1. BaSrPt2Al12 (I4/mmm): DFT (r2SCAN) cell volume V 648.7 Å³, number of formula units Z 2, volume per atom 20.27 Å³
2. Gd10Lu3Sc3O24 (P-1): DFT (r2SCAN) cell volume V 584.8 Å³, number of atoms in the cell 40, volume per atom 14.62 Å³
3. Cu2HgBeO5 (P21/m): r2SCAN+rVV10 cell volume V (18 atoms) 199.1 Å³, volume per atom 11.06 Å³
4. CrFeB3 (Cmcm): DFT (r2SCAN) cell volume V 156.8 Å³, number of formula units Z 4
5. Pb2ZnO2I2 (C2/m): r2SCAN+rVV10 cell volume V (14 atoms) 334.1 Å³
6. InGaPSb (Pm): PET-OMat-S (machine-learned potential) cell volume V 224.9 Å³, number of formula units Z 2
7. BaHg (Pm-3m): DFT (r2SCAN) cell volume V 72.22 Å³, number of atoms in the cell 2, volume per atom 36.11 Å³
8. Ba2Mg2CuAg (Imma): hybrid DFT (HSE06) cell volume V (24 atoms) 771.7 Å³